Simulation summary

crystal & space group & theory & computed band-gap energy [eV] \\
\hline
rutile-type OsO2 & - & PW91 & 0.0 \\
cubic TiRbCsCl6 & F-43m & HSE06 & 3.6 \\